Task: estimate the r2SCAN result for Ta7Co (space group #200).
Answer: unit cell volume 138.6 Å³ and number of formula units Z 1